We ran SevenNet-l3i5 (machine-learned potential) on Ti2CSi (R-3m) and found that its volume of the unit cell (hexagonal axes, Z = 3) is 155.7 Å³.